Ti2ScN3 (P-3m1, No. 164)
functional: PBEsol with the coupling to phonons
Sommerfeld coefficient γ: 6.89 mJ/(mol K²)

TaZr4C4 (I4/m, No. 87)
functional: PBEsol with the coupling to phonons
Sommerfeld coefficient γ: 20.23 mJ/(mol K²)